Computed values

TiSi2-type TiGe2 was studied in PET-MAD-S 1.6 (machine-learned potential), where its cell volume equals 382.4 Å³ and its number of formula units Z equals 8.
Within r2SCAN meta-GGA, hexagonal Ga1 Ti1 Zr1 (P63/mmc) is found to have a cell volume (Z = 2) of 107.7 Å³.
Within EAM (force field), MgAl (R-3m) is found to have a cell volume (hexagonal axes) of 115.5 Å³ and a number of atoms in the cell of 6.
Within r2SCAN+D3(BJ), AgC2N3 (Cmcm) is found to have a cell volume of 325.4 Å³ and a number of formula units Z of 4.
orthorhombic As1 C1 Ho1 Mn2 (Cmcm) was studied in DFT (PBE), where its cell volume equals 278.6 Å³ and its number of formula units Z equals 4.
tetragonal Al1 Li1 Se2 (I-42d) was studied in MACE-MPA-0 (machine-learned potential), where its cell volume (Z = 4) equals 379.4 Å³.
Within r2SCAN+U, rhombohedral Mg4 Ni1 O5 (R-3m) is found to have a cell volume (hexagonal axes) of 556.2 Å³ and a number of atoms in the cell of 60.
MnVOF5 (P31) was studied in PBE+U, where its cell volume equals 356.2 Å³ and its number of atoms in the cell equals 24.
Within GAM, orthorhombic Co1 Mo2 Rh1 (Pmmm) is found to have a cell volume (Z = 1) of 55.52 Å³.
cubic Cu4 Mo1 Rh1 (F-43m) was studied in DFT-LDA, where its cell volume (Z = 4) equals 285.5 Å³.
Within r2SCAN+rVV10, triclinic C12H15N3O (P-1) is found to have a cell volume (62 atoms) of 532.0 Å³.
Within mBEEF, orthorhombic Hf1 N1 Zr2 (Cmmm) is found to have a cell volume of 140.2 Å³, a number of atoms in the cell of 8 and a volume per atom of 17.52 Å³.
Within r2SCAN meta-GGA, tetragonal Ge1 S2 (I-42d) is found to have a cell volume of 290.8 Å³ and a number of atoms in the cell of 12.
Within r2SCAN+rVV10, tetragonal Rh1 Ti1 (P4/mmm) is found to have a cell volume of 29.18 Å³ and a number of atoms in the cell of 2.
Within r2SCAN meta-GGA, cubic Ge2 Ir1 (Fm-3m) is found to have a cell volume of 207.4 Å³, a number of atoms in the cell of 12 and a volume per atom of 17.28 Å³.
Within r2SCAN+D3(BJ), orthorhombic S1 Se1 Si1 (Ima2) is found to have a cell volume of 317.2 Å³ and a number of formula units Z of 4.
demicheleite-(Cl) (BiSCl) (Pnma) was studied in revTPSS, where its cell volume (Z = 4) equals 322.3 Å³ and its volume per atom equals 26.86 Å³.
triclinic Al1 Cd1 Ga1 Se3 Te1 (P1) was studied in MACE-MPA-0 (machine-learned potential), where its cell volume equals 201.4 Å³ and its number of formula units Z equals 1.
Within HSE06 hybrid DFT, trigonal N2 S1 Th2 (P-3m1) is found to have a cell volume (5 atoms) of 96.00 Å³ and a volume per atom of 19.20 Å³.
Within rSCAN, ScNbAl4 (F-43m) is found to have a cell volume of 400.7 Å³, a number of formula units Z of 4 and a volume per atom of 16.70 Å³.
C15 ZrFe2 (Fd-3m) was studied in PET-OMat-S (machine-learned potential), where its cell volume equals 347.5 Å³ and its number of atoms in the cell equals 24.
Within DFT (PBEsol), AuCuNi3Sn2 (Cm) is found to have a cell volume of 216.3 Å³ and a number of atoms in the cell of 14.
monoclinic Mn3 S12 Sb4 Sm2 (C2/m) was studied in PBE+D3 (remark: D3 may have made this false), where its cell volume equals 871.5 Å³ and its number of formula units Z equals 2.
trigonal Ag1 Cu1 Sn2 (P-3m1) was studied in DFT (PBEsol), where its cell volume (Z = 1) equals 81.41 Å³.